{"formula": "RhPtAl2", "sg": "P4/mmm, #123", "xc": "r2SCAN", "unit-cell volume [Å³]": 55.28, "number of formula units Z": 1}
{"formula": "Mg4Sn2Te3I6", "sg": "P-3m1, #164", "xc": "r2SCAN+rVV10", "unit-cell volume [Å³]": 494.1, "number of formula units Z": 1}
{"formula": "YLu3Cu4C4", "sg": "Pmm2", "xc": "r2SCAN+D3(BJ)", "unit-cell volume [Å³]": 177.8, "number of formula units Z": 1}
{"formula": "TiNbWCu", "sg": "Pmmm", "xc": "PBEsol", "unit-cell volume [Å³]": 60.85, "number of formula units Z": 1, "volume per atom [Å³]": 15.21}
{"formula": "MgHfNbAg", "sg": "P4mm, #99", "xc": "PET-MAD-S 1.6 (machine-learned potential)", "unit-cell volume (Z = 1) [Å³]": 77.16}
{"formula": "Gd2Co3Ge5", "sg": "C2/c, #15", "xc": "r2SCAN", "unit-cell volume (Z = 4) [Å³]": 650.8}
{"formula": "YGa2Al2N5", "sg": "Cm", "xc": "PET-OMAD-S+D3(BJ) (machine-learned potential)", "unit-cell volume [Å³]": 196.0, "number of atoms in the cell": 20}
{"formula": "KC2N2I", "sg": "C2/m, #12", "xc": "LDA", "unit-cell volume (12 atoms) [Å³]": 261.7}
{"formula": "HfZrB2", "sg": "Amm2", "xc": "PBEsol", "unit-cell volume [Å³]": 103.4, "number of formula units Z": 2}
{"formula": "HgAl2Po4", "sg": "I-4, #82", "xc": "GAM", "unit-cell volume [Å³]": 557.4, "number of formula units Z": 2}
{"formula": "AcGe2", "sg": "I41/amd, #141", "xc": "r2SCAN", "unit-cell volume (Z = 4) [Å³]": 314.3}
{"formula": "Ag2HgSiSeTe3", "sg": "Cm", "xc": "HSE06", "unit-cell volume [Å³]": 484.3, "number of formula units Z": 2}
{"formula": "BaV3NS4", "sg": "Pmmn, #59", "xc": "r2SCAN", "unit-cell volume [Å³]": 339.1, "number of atoms in the cell": 18}
{"formula": "Ba2Ca7Se3Te6", "sg": "Cm, #8", "xc": "HSE06", "unit-cell volume [Å³]": 1178, "number of atoms in the cell": 36, "volume per atom [Å³]": 32.73}
{"formula": "TaNbAu", "sg": "P4/nmm, #129", "xc": "r2SCAN", "unit-cell volume [Å³]": 106.3, "number of atoms in the cell": 6}
{"formula": "Mg4ZnO5", "sg": "R-3m", "xc": "PBEsol", "unit-cell volume (hexagonal axes) [Å³]": 282.4, "number of formula units Z": 3}
{"formula": "Ta2Se", "sg": "P4/nmm, #129", "xc": "BEEF-vdW", "unit-cell volume (Z = 2) [Å³]": 118.9}
{"formula": "rutile-type FeF2", "xc": "PBEsol", "unit-cell volume [Å³]": 68.94, "number of atoms in the cell": 6, "volume per atom [Å³]": 11.49}
{"formula": "Fe2Co9Ru", "sg": "P-3m1, #164", "xc": "r2SCAN", "unit-cell volume [Å³]": 136.3, "number of atoms in the cell": 12}
{"formula": "FeCo2Pd2Pt", "sg": "Cm, #8", "xc": "PBEsol", "unit-cell volume (Z = 4) [Å³]": 312.5, "volume per atom [Å³]": 13.02}
{"formula": "orthorhombic MgSiN2", "xc": "r2SCAN", "unit-cell volume [Å³]": 169.3, "number of atoms in the cell": 16, "volume per atom [Å³]": 10.58}
{"formula": "TaNb3As2Sb2", "sg": "Cm, #8", "xc": "PET-OMAD-S (machine-learned potential)", "unit-cell volume [Å³]": 303.3, "number of atoms in the cell": 16, "volume per atom [Å³]": 18.96}
{"formula": "GaAg3", "sg": "P-6m2, #187", "xc": "r2SCAN", "unit-cell volume (Z = 1) [Å³]": 68.10}
{"formula": "Ba2PbS3", "sg": "P-3m1, #164", "xc": "PBEsol", "unit-cell volume [Å³]": 177.9, "number of atoms in the cell": 6}
{"formula": "Th4SbTe3", "sg": "P4/mmm", "xc": "r2SCAN", "unit-cell volume (8 atoms) [Å³]": 230.7}
{"formula": "BP", "sg": "P-6m2, #187", "xc": "LDA", "unit-cell volume [Å³]": 20.09, "number of formula units Z": 1, "volume per atom [Å³]": 10.05}
{"formula": "Hg4SSeTe2", "sg": "P-42m, #111", "xc": "Stillinger-Weber (force field)", "unit-cell volume [Å³]": 239.7, "number of atoms in the cell": 8}
{"formula": "CaLa2GaO", "sg": "P4/mmm, #123", "xc": "r2SCAN", "unit-cell volume [Å³]": 120.3, "number of formula units Z": 1}
{"formula": "FeB-type MnB", "sg": "Pnma", "xc": "PBEsol", "unit-cell volume [Å³]": 65.04, "number of formula units Z": 4}
{"formula": "MgZn5O6", "sg": "Cm", "xc": "PBE", "unit-cell volume (24 atoms) [Å³]": 296.8, "volume per atom [Å³]": 12.37}
{"formula": "Hf2NbSe3Te3", "sg": "P3m1, #156", "xc": "r2SCAN+rVV10", "unit-cell volume [Å³]": 240.1, "number of formula units Z": 1}
{"formula": "MgFe2O4", "sg": "C2221", "xc": "r2SCAN", "unit-cell volume (112 atoms) [Å³]": 1163, "volume per atom [Å³]": 10.38}